Calculations on the (110) surface of MgHf2Pt2 [P4/mbm] (ending in 2 Mg over Hf) with r²SCAN yield a work function of 3.92 eV.
With r²SCAN, we obtain for CsNbO(P2O7) [P21/c] an electron mass (along a) of 2.4 m_e.
Calculations on a (010) slab of monoclinic LiAlCl4 (lithium aluminum chloride) [P21/c] (terminated by 2 Cl (out of AlCl3), with AlCl (out of AlCl3) and Cl beneath, from the bulk band edges) with HSE06 yield a surface electron affinity of 2.02 eV.
Calculations on orthorhombic AuCa3N [Pnma] with r²SCAN yield a mean interband ε2 from 800 to 2500 nm of 15.
With r²SCAN, we obtain for monoclinic RuAlO4 [P21/c] a rms displacement at 298 K (Al, a) of 0.059 Å, a rms displacement at 298 K (Al, b) of 0.065 Å, a rms displacement at 298 K (Al, c) of 0.062 Å, a rms displacement at 298 K (Ru, a) of 0.048 Å, a rms displacement at 298 K (Ru, b) of 0.048 Å and a rms displacement at 298 K (Ru, c) of 0.047 Å.
With r²SCAN+rVV10, we obtain for monoclinic Sr3AsP [C2/c] a volume of 34.3 Å³ per atom.
Calculations on monoclinic Ga3Ag2Y2 [C2/m] with HSE06 yield a theoretical band gap of 0.00 eV.
With r²SCAN, we obtain for epsilon-dititanium nitride a mean interband ε2 from 800 to 2500 nm of 25.
With r²SCAN, we obtain for tetragonal InZn2La3 [P4/mmm] a log moment slope with log volume of 2.67 and a hydrostatic bulk modulus of 48.8 GPa.
Calculations on LaSbS3 [Pna21] with r²SCAN yield a theoretical band gap of 0.43 eV.
Calculations on orthorhombic RuSm3 [Pnma] with r²SCAN yield an elastic constant (C11) of 90.8 GPa, an elastic constant (C12) of 43.6 GPa, an elastic constant (C13) of 44.5 GPa, an elastic constant (C22) of 74.6 GPa, an elastic constant (C23) of 37.6 GPa and an elastic constant (C33) of 74.8 GPa.
Calculations on ZrTiCo2 [Fm-3m] with r²SCAN yield a net moment of 0.47 μB per atom.
With HSE06 with spin–orbit coupling, we obtain for holes in pyrochlore La2Hf2O7 [Fd-3m] a highest power factor over relaxation time (300 K) of 13 ×10¹⁰ W/(m K² s), a highest power factor over relaxation time (600 K) of 24 ×10¹⁰ W/(m K² s) and a highest power factor over relaxation time (900 K) of 27 ×10¹⁰ W/(m K² s).
Calculations on a vanadium-on-copper antisite defect in orthorhombic VCu2RbS4 [Ama2] (site 4b at 0.25 0.4 0.25, in the growth that favours it most) with r²SCAN with HSE06 band edges (remark: further charges may be stable) yield a formation energy with Fermi level at valence band top (charge +2) of 0.04 eV, a formation energy with Fermi level at valence band top (charge +1) of 0.04 eV, a formation energy with Fermi level at valence band top (charge 0) of 0.93 eV, a formation energy with Fermi level at valence band top (charge -1) of 2.71 eV and a formation energy with Fermi level at valence band top (charge -2) of 5.74 eV.
Calculations on tetragonal MnNdGe [P4/nmm] with r²SCAN (remark: 4f moments left out) yield a log moment slope with log volume of 0.43 and a hydrostatic bulk modulus of 75.9 GPa.
Calculations on monoclinic Y6TeSe5 [C2/m] with r²SCAN+rVV10 yield a bulk modulus of 80 GPa.
With r²SCAN+rVV10, we obtain for a neutral silver-site vacancy (V_Ag) in tetragonal Ag2KSbS4 [I-42m] (Ag-rich) a defect formation energy of 0.45 eV.
Calculations on the Ta2C(10-10) [P-3m1]/Ga2O3(10-11) [R-3c] interface with r²SCAN+rVV10 (remark: this method failed a lab check: work of separation) yield a work of separation of 3.59 J/m².
Calculations on Sr2CoGaN [P4/mmm] with r²SCAN yield a quadrupole coupling size (Co) of 33.0 MHz, a highest NQR line (Co) of 7.07 MHz, a field gradient Vzz (Ga) of 2.67 ×10²¹ V/m², a field gradient's asymmetry (Ga) of 0.00, a quadrupole coupling size (Ga) of 11.0 MHz and a highest NQR line (Ga) of 5.52 MHz.
With PBEsol, we obtain for hexagonal GaNb4C3 [P63/mmc] an energy of formation of -0.67 eV per atom.
With optB88-vdW, we obtain for hexagonal GaTi4C2As [P-6m2] an energy of formation of -0.89 eV per atom.
With r²SCAN, we obtain for C on O's site next to F on O's site in monoclinic HfO2 [P21/c] a metastable transition level above valence band (+4/+3) of 1.79 eV, a metastable transition level above valence band (+3/+2) of 1.74 eV, a metastable transition level above valence band (+2/+1) of 2.26 eV, a metastable transition level above valence band (+1/0) of 1.77 eV and a metastable transition level above valence band (0/-1) of 1.85 eV.
Calculations on tetragonal Al3Ir2Fe [P4/mmm] with r²SCAN yield a theoretical band gap with spin-orbit coupling of 0.00 eV.
Calculations on orthorhombic Tb2BaS4 [Pnma] (at 600 K) with r²SCAN+rVV10 yield a median free path (heat carriers) of 21 nm, a median speed (heat carriers) of 2.3 km/s and a median lifetime (heat carriers) of 8.1 ps.
Calculations on trigonal In3Pd2Ni [P-3m1] with SevenNet-0 (machine-learned potential) yield a lowest optical phonon at the zone centre (negative if imaginary) of 36.61 cm⁻¹.
With r²SCAN+rVV10 shifted to the HSE06 gap, we obtain for orthorhombic Ga2Te3 (digallium tritelluride) [Imm2] a refractive index at long wavelengths of 3.05, an electronic permittivity of 9.33, a refractive index at 589 nm of 3.53, a birefringence at long wavelengths of 0.093, a birefringence at 589 nm of 0.576 and an onset of direct absorption at 1 per μm of 1.29 eV.
With r²SCAN, we obtain for monoclinic Zr5CaC3 [Cm] a volume of 18.3 Å³ per atom.
With r²SCAN+rVV10 shifted to the HSE06 gap, we obtain for monoclinic C10H10N2 [P21] a refractive index at long wavelengths of 1.83, an electronic permittivity of 3.36, a refractive index at 589 nm of 1.92, a birefringence at long wavelengths of 0.521, a birefringence at 589 nm of 0.655 and a Abbe number of 12.
With HSE06, we obtain for triclinic AlGaIn2Sb3As [P1] (-2% biaxial strain in the (001) plane) a theoretical smallest direct gap of 0.894 eV, an energy relative to the unstrained cell of 6.603 meV/atom and a mean in-plane stress, positive in tension of -1.831 GPa.
With PET-OMat-S (machine-learned potential), we obtain for tetragonal Cu2RhIr [P4mm] a lowest optical phonon at the zone centre (negative if imaginary) of 112.1 cm⁻¹.
Calculations on hexagonal Fe6TiSi6 [P6/mmm] with r²SCAN yield a magnetisation of 0.023 T and a spin polarisation at Fermi level of -25 %.
With PET-OMat-S+D3(BJ) (machine-learned potential), we obtain for monoclinic Ga3InTeSe3 [Cm] a shear modulus (Hill average) of 16.42 GPa, a Young's modulus (Hill average) of 41.15 GPa and a Poisson's ratio (Hill average) of 0.253.